Computed values

crystal  space group  functional  remark  net magnetic moment [μB per formula unit]
CoInSb  F-43m  r2SCAN meta-GGA  -  0.00
ErAuAl  F-43m  DFT (PBE)  another spin order may be lower  2.63